Calculated properties

With r2SCAN, we obtain for Ag1 O8 P2 Ta1 [C2/m, #12] an electron Frohlich coupling of 4.30, an electron polaron binding of 293 meV and a mean longitudinal polar phonon of 67 meV.

With r2SCAN, we obtain for CaMg14ZnO16 [P4/mmm] an electron Frohlich coupling of 1.83, an electron polaron binding of 155 meV, an electron polaron mass of 0.53 m_e, a hole Frohlich coupling of 5.37 and a mean longitudinal polar phonon of 83 meV.

Calculations on Al1 La3 Mg1 Se7 [P63, #173] with r2SCAN+rVV10 and r2SCAN yield an electron Frohlich coupling of 1.83, an electron polaron binding of 47 meV, an electron polaron mass of 1.2 m_e, a hole Frohlich coupling of 1.79, a hole polaron binding of 46 meV and a hole polaron mass of 1.4 m_e.

With r2SCAN+rVV10 and r2SCAN, we obtain for Al2 Mg3 Se6 [R3, #146] an electron Frohlich coupling of 0.744, an electron polaron binding of 29 meV, an electron polaron mass of 0.29 m_e, a hole Frohlich coupling of 2.14, a hole polaron binding of 86 meV and a hole polaron mass of 3.1 m_e.

With r2SCAN, we obtain for ScZrTaO6 [P42nm] an electron Frohlich coupling of 3.17, an electron polaron binding of 282 meV, an electron polaron mass of 3.7 m_e, a hole Frohlich coupling of 3.28, a hole polaron binding of 293 meV and a hole polaron mass of 4.1 m_e.

With r2SCAN, we obtain for Ga1 O3 Si1 [P-31m, #162] an electron Frohlich coupling of 1.44, an electron polaron binding of 130 meV, an electron polaron mass of 0.55 m_e, a hole Frohlich coupling of 1.96, a hole polaron binding of 182 meV and a hole polaron mass of 1.1 m_e.

Calculations on sodium ditellurite [C2/c, #15] with r2SCAN yield an electron Frohlich coupling of 4.77, an electron polaron binding of 230 meV, a hole Frohlich coupling of 4.93, a hole polaron binding of 250 meV and a mean longitudinal polar phonon of 45 meV.

Calculations on cadmium sulfide [R3m, #160] with r2SCAN+rVV10 and r2SCAN yield an electron Frohlich coupling of 0.533, an electron polaron binding of 20 meV, an electron polaron mass of 0.17 m_e, a hole Frohlich coupling of 1.25, a hole polaron binding of 47 meV and a hole polaron mass of 1.3 m_e.

Calculations on B2 Mg3 O8 Pt1 [C2/m, #12] with r2SCAN yield an electron Frohlich coupling of 5.99 and a mean longitudinal polar phonon of 77 meV.

With r2SCAN, we obtain for Al1 Ca1 In1 S4 [Cmcm, #63] an electron Frohlich coupling of 1.38, an electron polaron binding of 45 meV, an electron polaron mass of 0.39 m_e, a hole Frohlich coupling of 3.16, a hole polaron binding of 116 meV and a mean longitudinal polar phonon of 33 meV.

With r2SCAN+rVV10 and r2SCAN, we obtain for LiClO4·3H2O [P63mc, #186] an electron Frohlich coupling of 3.07, an electron polaron binding of 217 meV, an electron polaron mass of 1.1 m_e, a hole Frohlich coupling of 16.2 and a mean longitudinal polar phonon of 68 meV.

With r2SCAN+rVV10 and r2SCAN, we obtain for Ag2 Se3 Si1 [Cc, #9] an electron Frohlich coupling of 0.472, an electron polaron binding of 9.2 meV, an electron polaron mass of 0.24 m_e and a mean longitudinal polar phonon of 19 meV.

With r2SCAN, we obtain for Ba1 Ge1 Hf1 O5 [C2/c, #15] an electron Frohlich coupling of 2.43, an electron polaron binding of 143 meV, an electron polaron mass of 0.76 m_e, a hole Frohlich coupling of 6.00 and a mean longitudinal polar phonon of 57 meV.

Calculations on altaite (lead telluride) with r2SCAN+rVV10 and r2SCAN yield an electron Frohlich coupling of 0.472, an electron polaron binding of 7.0 meV, an electron polaron mass of 0.16 m_e, a hole Frohlich coupling of 0.432, a hole polaron binding of 6.4 meV and a hole polaron mass of 0.13 m_e.

Calculations on N2 S3 Sm4 [C2/m, #12] with r2SCAN yield an electron Frohlich coupling of 2.14, an electron polaron binding of 103 meV, an electron polaron mass of 1.9 m_e, a hole Frohlich coupling of 1.65, a hole polaron binding of 80 meV and a hole polaron mass of 1.1 m_e.

Calculations on Ba1 P10 Si7 [P1, #1] with r2SCAN yield an electron Frohlich coupling of 0.455, an electron polaron binding of 11 meV, an electron polaron mass of 0.40 m_e and a mean longitudinal polar phonon of 24 meV.